According to r2SCAN, orthorhombic GeIrNb (#62) has a density ρ of 12.71 g/cm³, a decomposition energy (negative if stable) of 138 meV atom⁻¹, an energy of cohesion of 6.40 eV per atom and a DOS at the Fermi level of 0.20 per eV per atom.

At the r2SCAN+rVV10 level, K3BiTe3 (P213) (at 300 K) shows a force from third-order IFCs as % of that from second-order IFCs at classical thermal displacements of 27, a four-phonon percentage of the total scattering rate of heat-carrying phonons of 8 and a coherence contribution to lattice thermal conductivity in percent of 24.

According to rVV10, monoclinic CuC4N2H4Cl2 (#12) (at 6 GPa) has a computed VBM–CBM gap of 0.3 eV.

At the r2SCAN level, monoclinic BaO8P2Si (#12) shows a V/N of 13 Å3/atom.

According to HSE06, cubic Au2Mo (#227) (remark: doubtful: it includes the strain energy of another functional's geometry) has a formation enthalpy of 0.9 eV per atom.

According to N12, Pd12Au3Sb (P4/mmm) has an electronic density of states near the Fermi level (within about 0.4 eV) of 1.081 states/eV per atom.

At the r2SCAN level, Zr3Sn (Cmcm) shows a shortest Zr–Zr bond length of 2.98 angstrom and a minimum zirconium–tin bond distance d_min of 3.03 angstrom.

According to rev-vdW-DF2, β-O2Te (+1.6% uniaxial strain along [001], other dimensions held) has an E_strained − E_unstrained of 0.306 meV atom⁻¹ and a uniaxial tensile stress (negative in compression) of 0.729 GPa.

According to r2SCAN, orthorhombic Ag3Ca3P (#63) has a ρ × λ (worst axis) of 174 ×10⁻¹⁶ Ω m².

According to SCAN, trigonal Hf2PtTe6 (#164) (remark: doubtful: it includes the strain energy of another functional's geometry) has a formation enthalpy of -0.8 eV per atom.

According to r2SCAN, TiWFe4 (F-43m) has a 3d orbital population per Ti atom (occupied states) of 2.9, a DOS-weighted average of E − E_F over occupied Ti 3d states of -1.92 eV, a 5d orbital population per W atom (occupied states) of 5.1, a DOS-weighted average of E − E_F over occupied W 5d states of -2.38 eV, a 3d orbital population per Fe atom (occupied states) of 6.7 and a DOS-weighted average of E − E_F over occupied Fe 3d states of -2.68 eV.

At the r2SCAN level, orthorhombic S4SbSc6 (#63) shows a magnetic moment of 0.0 Bohr magnetons per atom.